GGA-PBE run on Nb finished: unit cell volume (2 atoms) = 36.13 Å³, volume per atom = 18.07 Å³
r²SCAN run on intermetallic Ti2MoCo (P4/mmm, No. 123) finished: cell volume V (4 atoms) = 57.64 Å³
LDA run on Al2CNTi4 (P-3m1, No. 164) finished: conventional cell volume (8 atoms) = 103.4 Å³, volume per atom = 12.93 Å³
vdW-DF3-opt2 run on Sm2Ti2O5S2 (I4/mmm) finished: unit-cell volume = 334.8 Å³, number of atoms in the cell = 22
r²SCAN run on Sn2Te5 (R-3m) finished: cell volume V (hexagonal axes, 21 atoms) = 673.7 Å³, volume per atom = 32.08 Å³
HSEsol run on barium tantalum oxide (BaTa2O6) (P-31m, No. 162) finished: unit cell volume = 137.5 Å³, number of atoms in the cell = 9
r²SCAN run on covellite CuS (P63/mmc) finished: unit cell volume (12 atoms) = 201.1 Å³
r²SCAN run on Ta4N (Pm-3m) finished: volume of the conventional unit cell (5 atoms) = 78.29 Å³
HSE run on MgMnTa4O12 (Cmmm) finished: conventional cell volume (Z = 2) = 417.6 Å³
r2SCAN+D4 run on Ag3Br2Cl4Ga (P31m, No. 157) finished: unit-cell volume (10 atoms) = 305.5 Å³
PET-MAD-S 1.6 (machine-learned potential) run on Hg2SeTe4Zn3 (Cm, No. 8) finished: volume of the conventional unit cell (20 atoms) = 600.7 Å³
rVV10 run on Cl2HLa (R3m, No. 160) finished: unit-cell volume (hexagonal axes, 12 atoms) = 273.0 Å³
HSE run on intermetallic Pt2CuAl2 (P3m1, No. 156) finished: unit cell volume (Z = 1) = 78.50 Å³
r²SCAN run on barium oxide (BaO3) (Aea2, No. 41) finished: volume of the unit cell = 268.2 Å³, number of atoms in the cell = 16
r²SCAN run on intermetallic Hf5Zr5Ga6 (Amm2, No. 38) finished: volume of the conventional unit cell = 639.0 Å³, number of formula units Z = 2
EAM (force field) run on intermetallic WAu4 (R-3m, No. 166) finished: unit cell volume (hexagonal axes, Z = 3) = 258.2 Å³
GGA-PBE run on GeO4Sn (P2, No. 3) finished: cell volume V = 291.6 Å³, number of formula units Z = 3
EAM (force field) run on intermetallic Mg3AuAg2 (P4/mmm, No. 123) finished: cell volume = 116.8 Å³, number of atoms in the cell = 6, volume per atom = 19.47 Å³
r2SCAN+U run on bismuth iron oxide (Bi3FeO6) (Cmc21, No. 36) finished: unit cell volume (40 atoms) = 617.2 Å³
r²SCAN run on V2MoB6 (P6/mmm) finished: cell volume = 72.72 Å³, number of atoms in the cell = 9
r2SCAN+rVV10 run on Ag2CdGeS4 (Pna21, No. 33) finished: unit-cell volume (32 atoms) = 725.4 Å³
GGA-PBEsol run on vanadium platinum boride (VPtB3) (Cmcm, No. 63) finished: volume of the conventional unit cell (20 atoms) = 177.4 Å³, volume per atom = 8.870 Å³
r2SCAN+rVV10 run on intermetallic BaSrBi6 (Fm-3m, No. 225) finished: conventional cell volume = 1039 Å³, number of formula units Z = 4
r2SCAN-L run on Ga4HfSb4Sc2Zr (I4mm, No. 107) finished: volume of the conventional unit cell = 526.0 Å³, number of atoms in the cell = 24